DFT results

compound & space group & system & functional & density of states within about 0.4 eV of the Fermi level [states/eV per atom] \\
\hline
Hf$_{4}$NbC$_{5}$ & #12 & Sc on the Hf site (site 1 of 2), substituted fraction x = 1/12 & r²SCAN+SOC & 0.199 \\